formula; symmetry; system; method; static refractive index (HSE06, independent-particle approximation); zero-frequency IPA birefringence from the HSE06 band structure
Bi8SiF6; P1; wavelength: 193; HSE06 with independent particles, at long wavelengths; 3.34; 0.242